Computed values

formula	space group	system	method	remark	result	experiment
Mn₄Co₂GeSi	P4̄m2	-	r²SCAN	-	Fermi-level density of states 0.24 per eV per atom	-
RbIrOsO₆	Imma	-	r²SCAN	-	calculated E_gap with SO coupling 0.00 eV	-
Bi₃AlS₆	Cmc2₁	-	r2SCAN+rVV10 and r2SCAN	-	highest longitudinal piezoelectric constant e 1.45 C/m2; largest longitudinal piezoelectric charge coefficient 33.4 pC/N; highest piezoelectric d constant for shear deformation 76.5 pC/N; absolute hydrostatic piezoelectric constant dh 16.2 pC/N; longitudinal piezoelectric g constant maximised over direction 60.6 mV m/N; highest thickness coupling coefficient k_t² 3.4 %	-
MgAu₄Al₃	I4/mmm	-	r²SCAN	-	G 20.4 GPa; Young's modulus 58.1 GPa; Poisson ratio 0.42; ρ 11.3 g/cc; bulk modulus (K) 125 GPa; universal anisotropy index A^U 3.6	-
BaSrAu2In2	P-3m1	-	r²SCAN	-	T_lum (film thickness 10 nm) 44 %; hyperbolic spectral bandwidth Δ(ħω) 0.00 eV; mean imaginary part of the interband dielectric function from 800 to 2500 nm 24	-
ZrTaVO6	P42nm	-	r2SCAN+U	-	single-axis rms displacement u_rms (Zr, 0 K) 0.035 Å; single-axis rms displacement u_rms (Ta, 0 K) 0.028 Å; single-axis rms displacement u_rms (V, 0 K) 0.037 Å; single-axis rms displacement u_rms (O, 0 K) 0.055 Å	-
SrHN	I4mm	-	r²SCAN	without LO-TO splitting	highest Γ-point phonon frequency 3324 cm⁻¹	-
KAc2PaSe6	R3	-	r2SCAN with spin–orbit coupling	-	r²SCAN energy gap with spin-orbit interaction 1.73 eV	-
PtNi7	P-6m2	+2.4% biaxial strain in the (0001) plane	r²SCAN	-	lattice parameter along the a axis 5.138 Å; length of lattice vector c 4.048 Å; ρ 10.87 g/cc; average nearest-neighbor distance 2.500 Å; shortest Pt nearest-neighbour distance 2.537 Å; maximum distance from Pt to its first-shell neighbors 2.569 Å	-
HoMnO3	P63cm	-	r2SCAN+U	-	bulk/shear modulus ratio 2.17; longitudinal sound velocity 6.18 km s⁻¹; transverse sound velocity 3.30 km s⁻¹; Debye sound velocity vD 3.69 km s⁻¹; θD 476 K; minimum lattice contribution to the thermal conductivity 1.3 W/(m K)	-
CuHg₂GaS₄	I4̄	Hg_Cu center, Δμ at the growth limit of lowest defect ΔHf	r2SCAN with HSE06 band edges	-	formation energy (EF = Eg/2) -0.04 eV	-
C₇H₈N₂S	P2₁/c	-	r2SCAN+rVV10	-	convex hull distance ΔE_hull 159 meV per atom; cohesive energy (E_coh) 4.81 eV atom⁻¹; ρ 1.43 g/cc	-
ordered Sn₀.₁₂₅Si₀.₃₇₅Ge₀.₅	P3m1	-	WC	-	average DOS within approximately ±0.2 eV of the Fermi level 0.105 states/eV per atom	-
C₁₂H₁₂O₂	P2₁/c	-	HSE	-	calculated minimum direct band gap 3.50 eV; calculated E_gap with SO coupling 3.46 eV	-
K₈I₃Br₄Cl	R3̄m	-	r2SCAN+rVV10	-	ΔHf -1.90 eV atom⁻¹	-
Na₃CrCl₆	P3̄1c	-	r2SCAN+U	-	electric field gradient Vzz at Cr -0.095 ×10²¹ V/m²; EFG asymmetry (Cr) 0.00; magnitude of the Cr quadrupole coupling constant 0.343 MHz; highest ν_NQR(Cr) 0.171 MHz; electric field gradient Vzz at Cl 11.4 ×10²¹ V/m²; EFG asymmetry (Cl) 0.16	-
In9GaPb2	P4/mmm	+1.5% biaxial strain in the (010) plane	BEEF-vdW	-	average DOS within approximately ±0.4 eV of the Fermi level 0.507 states/eV per atom; mean in-plane stress (negative in compression) 0.870 GPa	-
RhIrO₄	Cmmm	-	r²SCAN	-	plasma frequency 2.92 eV; square root of the mean-square Fermi velocity 2.95 ×10⁵ m/s; ρ0λ product 17.9 ×10⁻¹⁶ Ω m²; smallest principal plasma frequency 2.84 eV; largest principal plasma frequency 2.99 eV; product of bulk resistivity and mean free path (ρ0λ) along the optimal axis 16.5 ×10⁻¹⁶ Ω m²	-
ordered Ge₀.₂Si₀.₈C	C2	C_Si× center (3-fold site), calculated in a cell of 40 atoms	HSE	-	calculated largest eigenvalue gap in the neighborhood of the Fermi level 1.615 eV; calculated E_gap (HOMO-LUMO) 1.615 eV	-
SrRh₂Si	P6₃/mmc	-	r²SCAN	-	color coordinate L* 81; a* value -2; b* (CIELAB color) 8; CIELAB chroma C* 9	-
Sr₂AgGa₇	P4̄m2	-	r²SCAN	-	average Sr Bader charge 1.38 e; average Ag Bader charge -0.53 e; average Ga Bader charge -0.32 e	-
Mg3TiAg4	P4/mmm	-	GGA-PBEsol	-	resistivity ρ at 300 K 19.6 μΩ cm	-
ordered Mg₀.₅Cd₀.₅S	I4̄2d	-	HSE	-	calculated band gap Eg 3.22 eV	-
K₂HgSnSe₄	I4̄2m	-	HSE	-	calculated band gap Eg 2.41 eV	K2HgSnSe4 (tetragonal): band gap 2.01 eV
Rb₂Zr₃OF₁₂	R3̄m	temp. 600 K	r²SCAN	-	ω at 50% κph accumulation 67 cm⁻¹; ω at 90% κph accumulation 256 cm⁻¹	-
HfZr₂Zn	P4/mmm	-	r²SCAN	-	color coordinate L* 81; a* value 1; b* (CIELAB color) 14; CIELAB chroma C* 14	-
ordered Sn₀.₅Ge₀.₅	P6̄m2	+0.75% [0001] uniaxial strain	GGA-PBEsol	-	average DOS within approximately ±0.2 eV of the Fermi level 0.058 states/eV per atom; strain energy 0.556 meV per atom; uniaxial normal stress (compression negative) 0.812 GPa	-
NbRuPd₂	P4/mmm	-	r²SCAN	-	niobium 4d density of states at the Fermi energy per eV per niobium atom 0.43; ruthenium 4d density of states at the Fermi energy per eV per ruthenium atom 1.40; palladium 4d density of states at the Fermi energy per eV per palladium atom 0.64	-
Ba₃Sc₂F₁₂	P4/mbm	p-type transport	HSE06 with spin–orbit coupling	The holes are so heavy that they may hop rather than move in bands, which the calculation assumes	(PF/τ)_max (300 K) 5.3 ×10¹⁰ W/(m K² s); (PF/τ)_max (600 K) 7.7 ×10¹⁰ W/(m K² s); (PF/τ)_max (900 K) 8.7 ×10¹⁰ W/(m K² s)	-
Ti₂In	P6₃/mmc	-	HSE	-	lowest optical-branch frequency at the BZ center (negative for an imaginary mode) 70.39 cm⁻¹	-
Ba₃SnO₅	I4/mcm	-	HSE	-	calculated minimum direct band gap 2.90 eV; calculated E_gap with SO coupling 2.88 eV; calculated direct gap Eg,dir with spin-orbit coupling included 2.88 eV	-
RbNa₂TmF₆	R3	O_F center, Wyckoff position 9b at (0.01, 0.34, 0.13)	HSE	4f levels left out	charge-state transition level (+2/+1) referenced to the VBM 0.93 eV; charge-state transition level (+2/+1) under the CBM 7.60 eV; charge-state transition level (+1/0) referenced to the VBM 1.81 eV; charge-state transition level (+1/0) under the CBM 6.71 eV; charge-state transition level (0/-1) referenced to the VBM 4.89 eV; charge-state transition level (0/-1) under the CBM 3.63 eV	-